Simulation summary

When Lu<sub>2</sub>C<sub>3</sub>N<sub>6</sub> (C2/m, #12) is calculated with SevenNet-0 (machine-learned potential), the lowest ω<sub>opt</sub>(Γ) (< 0 if imaginary) is 75.35 cm^-1.
We ran r2SCAN on L10 FePt (+1% axial strain in the [100] direction) (remark: without LO-TO splitting) and found that its highest phonon wavenumber at q = 0 (without LO–TO splitting) is 238 cm^-1.
We ran r2SCAN+rVV10 shifted to the HSE06 gap on C18H17NO4 (P21) and found that its absorption threshold for vertical transitions at α = 1 μm⁻¹ is 3.41 eV, its computed blueshift of the absorption onset from the bandgap is 0.17 eV, its absorption threshold for vertical transitions at α = 10 μm⁻¹ is 3.41 eV, its optical absorption coefficient for vertical transitions at a wavelength of 589 nm is 0.00 per μm and its photovoltaic efficiency limit of a 0.5 μm film from direct optical transitions is 1.0 %.
When PdSbTe (P2<sub>1</sub>/c, #14) is calculated with r2SCAN+rVV10, the tellurium 5s occupation number per atom is 1.8, the mean energy of the filled tellurium 5s states measured from the Fermi level is -11.92 eV, the tellurium 5p occupation number per atom is 4.2 and the mean energy of the filled tellurium 5p states measured from the Fermi level is -3.65 eV.
We ran r2SCAN on P on Si's site next to interstitial Si in diamond cubic Si (Fd-3m) (remark: P_Si–Si_i(+1) has rearranged away from the named sites) and found that its pairing energy (positive means attraction) for P<sub>Si</sub><sup>+1</sup> + Si<sub>i</sub><sup>0</sup> ⇌ (P<sub>Si</sub>–Si<sub>i</sub>)<sup>+1</sup> is 0.71 eV.
We ran r2SCAN with HSE06 band edges on the point defect F<sub>O</sub> in La<sub>2</sub>YRhO<sub>6</sub> (P2<sub>1</sub>/c, #14) (Wyckoff 4e, x = 0.15, y = 0.04, z = 0.26) and found that its trap level E<sub>t</sub> − E<sub>v</sub> (0/+1) is 2.18 eV, its trap depth E<sub>c</sub> − E<sub>t</sub> (0/+1) is 1.45 eV, its trap level E<sub>t</sub> − E<sub>v</sub> (-1/0) is 2.96 eV and its trap depth E<sub>c</sub> − E<sub>t</sub> (-1/0) is 0.67 eV.
We ran HSE06+D3 on Li2MgCdP2 (P-4m2) and found that its magnetic moment is 0.0 Bohr magnetons per atom.
We ran r2SCAN+SOC on conduction electrons in Nd<sub>2</sub>O<sub>2</sub>Te (I4/mmm, #139) and found that its 300 K Seebeck coefficient when doped to 1e+18 carriers per cubic centimeter is -722 μV K⁻¹, its 300 K Seebeck coefficient when doped to 1e+19 carriers per cubic centimeter is -524 μV K⁻¹, its 300 K Seebeck coefficient when doped to 1e+20 carriers per cubic centimeter is -325 μV K⁻¹ and its 300 K Seebeck coefficient when doped to 1e+21 carriers per cubic centimeter is -120 μV K⁻¹.
When Rb<sub>2</sub>LaInO<sub>4</sub> (P2/m, #10) is calculated with mBEEF, the formation enthalpy is -2.2 eV/atom.
When La<sub>6</sub>AuSn<sub>2</sub> (P-62m, #189) is calculated with r2SCAN, the total DOS at the Fermi energy calculated with SOC is 0.71 per eV per atom.
When the point defect As<sub>Ge</sub> in β-GeSe<sub>2</sub> (4e site at (0.16, 0.5, 0.3), most favorable growth conditions for the defect) is calculated with r2SCAN+rVV10 with HSE06 band edges, the ΔE<sub>f</sub>(q = +1) with the Fermi energy at the VBM is -0.15 eV, the ΔE<sub>f</sub>(q = 0) with the Fermi energy at the VBM is 0.81 eV and the ΔE<sub>f</sub>(q = -1) with the Fermi energy at the VBM is 2.26 eV.
We ran r2SCAN on Cu<sub>3</sub>Si (Pm-3m, #221) and found that its average volume per atom is 12 Å³ per atom.
We ran r2SCAN+rVV10 on La<sub>4</sub>SbAs<sub>3</sub> (Pmmm, #47) and found that its modulus of rigidity (G) is 41.3 GPa, its Young's modulus E is 103 GPa, its Poisson's coefficient ν is 0.24, its crystal density is 6.08 g/cm³, its bulk modulus (K) is 67.1 GPa and its universal anisotropy is 0.91.
We ran r2SCAN on Ba2In3Ga4Sn (P-4m2) and found that its principal component of the electric field gradient at the barium site is 2.25 ×10²¹ V/m², its Ba quadrupolar asymmetry parameter η<sub>Q</sub> is 0.27, its size of the Ba NMR quadrupolar coupling C<sub>Q</sub> is 12.9 MHz, its position of the highest-frequency peak in the barium NQR spectrum is 6.50 MHz, its principal component of the electric field gradient at the tin site is -15.0 ×10²¹ V/m² and its Sn quadrupolar asymmetry parameter η<sub>Q</sub> is 0.00.
We ran r2SCAN on Ba3GaSn2O9 (P-3m1) and found that its modulus of rigidity (G) is 79.4 GPa, its Young's modulus E is 203 GPa, its Poisson's coefficient ν is 0.28, its crystal density is 6.96 g/cm³, its bulk modulus (K) is 151 GPa and its universal anisotropy is 0.02.
We ran PBEsol+DMFT on Fe<sub>2</sub>Co<sub>3</sub>(0001) (R-3m, #166) (8.1-Å-thick slab) and found that its largest long-lived d-shell local moment in the paramagnetic state is 2.406 μB and its largest instantaneous d-electron local moment is 2.678 μB.
We ran r2SCAN on Mg<sub>5</sub>Au<sub>4</sub>Zn (P4/mmm, #123) and found that its total DOS at the Fermi energy calculated with SOC is 0.27 per eV per atom.
When Ta<sub>2</sub>VFe<sub>5</sub>B<sub>2</sub> (P4/mbm, #127) is calculated with r2SCAN, the Ta 5d contribution to N(E<sub>F</sub>) in states per eV per Ta atom is 0.23, the V 3d contribution to N(E<sub>F</sub>) in states per eV per V atom is 0.23, the Fe 3d contribution to N(E<sub>F</sub>) in states per eV per Fe atom is 0.40 and the B 2p contribution to N(E<sub>F</sub>) in states per eV per B atom is 0.075.
We ran r2SCAN on InNbF<sub>6</sub> (R-3m, #166) and found that its in-plane electron effective mass m*<sub>ab</sub> is 7.7 m0 and its effective electron mass in the c direction is 14 m0.
We ran r2SCAN on Fe<sub>2</sub>NiPt (I4/mmm, #139) and found that its log-log slope of magnetic moment versus volume is 0.60 and its bulk modulus (K) is 195 GPa.
When BaPbHf<sub>2</sub>O<sub>6</sub> (R3, #146) (temperature: 900, bands: hse06, doping: 19) is calculated with Boltzmann transport with scattering in proportion to the density of states (r2SCAN's bands fitted to HSE06's, with spin-orbit coupling), the Seebeck coefficient at 900 K and an electron concentration of 10¹⁹ cm⁻³ (scattering rate proportional to the DOS) is -472 μV K⁻¹ and the Seebeck coefficient at 900 K and a hole concentration of 10¹⁹ cm⁻³ (scattering rate proportional to the DOS) is 573 μV K⁻¹.
When the (010) surface of Y3Mg2Au3In (Amm2) (ending in half a plane of Mg over YAuIn) is calculated with r2SCAN, the work function is 3.7 eV.
When Mg<sub>3</sub>Zn<sub>4</sub>O<sub>7</sub> (R3m, #160) (under biaxial strain of +2% in the (0001) plane) is calculated with r2SCAN (remark: without LO-TO splitting), the highest phonon wavenumber at q = 0 (without LO–TO splitting) is 653 cm^-1.
We ran r2SCAN on NaSr<sub>2</sub>Au<sub>4</sub> (R-3m, #166) and found that its magnetic moment is 0.0 Bohr magnetons per atom.